HSE12 gives tetragonal MgPt5 (P4/mmm) a conventional cell volume (6 atoms) of 90.81 Å³ and a volume per atom of 15.13 Å³.

r2SCAN predicts that Mn2TcSi (I4/mmm) has a conventional cell volume of 105.4 Å³ and a number of formula units Z of 2.

r2SCAN predicts that trigonal Ba2H3I (P-3m1) has a conventional cell volume of 142.7 Å³ and a number of atoms in the cell of 6.

r2SCAN gives rhombohedral OsRe3SiV3 (R-3m) a conventional cell volume (hexagonal axes, 24 atoms) of 323.8 Å³ and a volume per atom of 13.49 Å³.

r2SCAN gives Ti2Zn3Ga (Pmm2) a conventional cell volume (Z = 1) of 89.82 Å³.

PBEsol gives tetragonal GeO4Pt (I41md) a conventional cell volume (Z = 4) of 243.1 Å³.

PET-OMAD-S (machine-learned potential) predicts that hexagonal MoN2V (P-6m2) has a conventional cell volume (Z = 1) of 36.49 Å³.

PBE gives tetragonal AlO4Ta (P-4m2) a conventional cell volume of 59.90 Å³ and a number of formula units Z of 1.